Simulation summary

compound & space group & functional & result \\
\hline
Fe₂Al₃ & No. 164 & PBEsol+DMFT & highest long-lived on-site d-electron moment in the paramagnetic (PM) phase 0.962 μB; maximum equal-time d-shell moment 1.913 μB; ratio of the quasiparticle effective mass to the band mass 2.219 \\
CrIr3 & P63/mmc & PBEsol+DMFT & highest long-lived on-site d-electron moment in the paramagnetic (PM) phase 0.528 μB; maximum equal-time d-shell moment 2.107 μB \\